Computed values

We ran PET-OMat-S (machine-learned potential) on Mg3Zn2O5 [I4/mmm] and found that its volume of the unit cell (20 atoms) is 197.6 Å³. When Sr2AgCrO4 [P4/mmm] is calculated with GGA-PBE (remark: not the ground state), the unit cell volume is 119.5 Å³ and the number of atoms in the cell is 8.